In0.375Al0.625N/GaN on ZnO(0001) by HSE06 + spin-orbit coupling → computed first layer's gap 2.84 eV, computed second layer's gap 3.04 eV
Cs2LiAgCl4 [P4mm] by HSE → computed least direct gap 4.94 eV, computed band gap with spin-orbit coupling 4.14 eV